Computed values

Compound & Space group & Theory & Magnetic moment [μB/formula unit] \\
\hline
PtThGe$_3$ & I4mm & r2SCAN+rVV10 & 0.00 \\
LiMg2Ag & Fm-3m & r²SCAN & 0.00 \\